Simulation summary

r²SCAN predicts that La2Ta2O7Cl2 in C2/m has a mass density of 6.43 g/cm3, an energy above the lowest-energy combination of other phases of 53 meV/atom and an energy of cohesion of 6.82 eV per atom.

r2SCAN+rVV10 predicts that MgHgTe2 in No. 122 has a hull distance of 15 meV/atom, an energy of cohesion of 2.47 eV per atom, a mass density of 5.86 g/cm3 and a formation energy E_f calculated with spin–orbit coupling (SOC) of -0.583 eV per atom.